r2SCAN+rVV10 with HSE06 band edges run on rhombohedral GeTe, Ni replacing Ge, in the growth that favours it most finished: midgap formation energy = 0.75 eV
r2SCAN+rVV10 shifted to the HSE06 gap run on KTlZnBr4 (No. 11) finished: RI (long-wavelength limit) = 1.90, high-frequency dielectric constant ε_∞ = 3.61, n(589 nm) = 1.95, optical birefringence (λ → ∞) = 0.055, birefringence (λ = 589 nm) = 0.063, constringence = 24
r2SCAN+rVV10 run on Si0.61Al0.39O1.182N0.415 glass (remark: a learned potential made the glass) finished: electronic dielectric constant = 2.92, static dielectric constant = 6.82
PET-OMAD-S (machine-learned potential) run on InB3P2Sb2 (No. 35) finished: minimum optical phonon frequency ω_min at the Γ point (imaginary modes negative) = -179.4 cm⁻¹
r2SCAN meta-GGA run on CsSc2ZrSbTe3 (No. 160) finished: crystal density = 5.61 g/cc, E_coh = 4.17 eV atom⁻¹, DOS at E_F = 0.286 per eV per atom
r2SCAN with spin–orbit coupling run on NaGaSn2Cl6 (No. 146) finished: energy separation of the spin-split valence bands = 4 meV, spin splitting Δ_CB = 91 meV
r2SCAN+rVV10 run on Pt3Te8 (No. 148) finished: reflectance dip wavelength = 520 nm, R at the reflectance dip = 52 %
r2SCAN meta-GGA run on YIn2Sn2 (No. 63) finished: unscreened plasma frequency = 5.52 eV, RMS Fermi velocity = 8.18 ×10⁵ m/s, ρ·λ = 14.1 ×10⁻¹⁶ Ω m², minimum plasma frequency = 4.14 eV, maximum Drude plasma frequency = 6.22 eV, best-axis ρλ = 11.6 ×10⁻¹⁶ Ω m²